First-principles data

Compound, Space group, Method, Remark, Result
Rb1 S1 Se2 Ti1, #2, r²SCAN+rVV10, -, unit cell volume 274.7 Å³; number of formula units Z 2; volume per atom 27.47 Å³
CuFeCr4S8, F-43m, PBE, not the ground state, cell volume 973.6 Å³; number of formula units Z 4